DFT results

Compound; Space group; Functional; Result
Au3Cu4Si (gold copper silicide); P4/mmm, No. 123; r2SCAN; "cell volume 112.6 Å³; number of atoms in the cell 8"
intermetallic Ni5Al7; Amm2, No. 38; r2SCAN; "cell volume 306.7 Å³; number of formula units Z 2"
intermetallic Ti3Ni2Cu3; P-62m, No. 189; r2SCAN; "cell volume (Z = 1) 107.6 Å³; volume per atom 13.45 Å³"
SnIn; Fd-3m; PBEsol; "cell volume 824.1 Å³; number of formula units Z 16"
NiCdCuAl; F-43m; PBEsol; "cell volume (Z = 4) 219.9 Å³; volume per atom 13.74 Å³"
FeSO4; Pnma; optB88-vdW; cell volume (24 atoms) 285.6 Å³
Li4AgI5 (lithium silver iodide); I4/mmm, No. 139; PET-MAD-S 1.6 (machine-learned potential); cell volume (Z = 2) 546.9 Å³
intermetallic Y2Ni2Ga; Immm, No. 71; r2SCAN; "cell volume (Z = 2) 183.6 Å³; volume per atom 18.36 Å³"